Computed values

r2SCAN gives Bi2CuRuO6 [R3] (pressure: 4 GPa) (remark: not the ground state; doubtful) a minimum optical phonon frequency ω_min at the Γ point (imaginary modes negative) of 92.96 cm⁻¹.